Calculations on monoclinic Cs<sub>2</sub>NaVO<sub>4</sub> (space group P2<sub>1</sub>/m, monoclinic) with r2SCAN yield an energy above hull (E<sub>hull</sub>) of 0.0 meV per atom, an atomisation energy per atom of 4.69 eV atom⁻¹ and a theoretical density of 4.32 g cm⁻³.
With r²SCAN + spin-orbit coupling, we obtain for free carriers (electrons) in monoclinic InSbS<sub>4</sub> (space group P2/m, monoclinic) (remark: The undoped crystal's own electrons and holes change the coefficient by 10 μV/K or more up to 10¹⁸ per cm³ at 600 K and up to 10¹⁹ at 900 K, and the second set's often at heavier doping and lower temperature too. Those values hang on the gap, and on giving electrons and holes the same relaxation time. r2SCAN usually makes a gap too narrow. HSE06 gives these bands a gap of 1.13 eV) a (S²σ/τ)_max at T = 300 K of 5.7 ×10¹⁰ W/(m K² s), a (S²σ/τ)_max at T = 600 K of 15 ×10¹⁰ W/(m K² s) and a (S²σ/τ)_max at T = 900 K of 30 ×10¹⁰ W/(m K² s).
Calculations on Cu3AsS3 (space group C2/c) with r2SCAN yield an EFG tensor eigenvalue V<sub>zz</sub> for As of -17.3 ×10²¹ V/m², a quadrupole asymmetry parameter for arsenic of 0.10, a modulus of the arsenic nuclear quadrupole coupling e²Qq/h of 130 MHz and a maximum arsenic nuclear quadrupole resonance (NQR) frequency of 65.1 MHz.
With rVV10, we obtain for rhombohedral Hf<sub>3</sub>Fe<sub>4</sub>In (space group R-3m, rhombohedral) an atomic volume of 16 Å³/atom.
With r2SCAN, we obtain for Ti3Rh12Sn (space group P4/mmm) a ρ × λ (worst axis) of 15.8 ×10⁻¹⁶ Ω m².
Calculations on cubic NiCo<sub>2</sub>Se<sub>4</sub> (space group Fd-3m, cubic) with r2SCAN yield a shortest Ni–Se distance of 2.28 angstrom and a shortest Co–Se distance of 2.37 angstrom.
With r²SCAN+U, we obtain for Mg30CoFeO32 (space group P4/mmm) a shortest Mg–O distance of 2.05 angstrom, a shortest Co–O distance of 2.13 angstrom and a shortest Fe–O distance of 2.13 angstrom.
With r2SCAN, we obtain for the (110) face of tetragonal BaNiS<sub>2</sub> (space group P4/nmm, tetragonal) (half a plane of S termination above BaNiS) a mean of the two principal surface stresses (tension positive) of 0.3 N/m.
With r²SCAN + spin-orbit coupling, we obtain for free carriers (electrons) in monoclinic Ir<sub>4</sub>Si<sub>5</sub> (space group P2<sub>1</sub>/m, monoclinic) (remark: The undoped crystal's own electrons and holes change the coefficient by 10 μV/K or more up to 10²¹ per cm³ at 300 K, up to 10²¹ at 600 K and up to 10²¹ at 900 K, and the second set's often at heavier doping and lower temperature too. Those values hang on the overlap, and on giving electrons and holes the same relaxation time. HSE06 gives these bands no gap) a S at carrier concentration 1e+18 cm⁻³ and T = 900 K of -4 μV K⁻¹, a S at carrier concentration 1e+19 cm⁻³ and T = 900 K of -4 μV K⁻¹, a S at carrier concentration 1e+20 cm⁻³ and T = 900 K of -4 μV K⁻¹ and a S at carrier concentration 1e+21 cm⁻³ and T = 900 K of -1 μV K⁻¹.
Calculations on monoclinic Mn<sub>3</sub>F<sub>8</sub> (space group Cc, monoclinic) with r²SCAN+U+rVV10 yield an energy above hull (E<sub>hull</sub>) of 99 meV per atom and a theoretical density of 3.66 g cm⁻³.
Calculations on C10H10N4O2 (space group C2/c) with r²SCAN+rVV10 yield a Pugh's ratio B/G of 1.68, a speed of longitudinal sound waves of 3.87 km s⁻¹, a transverse wave speed c<sub>T</sub> of 2.23 km s⁻¹, an average sound velocity of 2.47 km s⁻¹, a Debye temperature of 357 K and an amorphous limit of the lattice thermal conductivity of 1.1 W m-1 K-1.
With r2SCAN, we obtain for monoclinic KBa<sub>2</sub>TeO<sub>6</sub> (space group P2<sub>1</sub>/c, monoclinic) a shortest Te–O distance of 1.92 angstrom, a shortest K–O distance of 2.57 angstrom and a shortest Ba–O distance of 2.69 angstrom.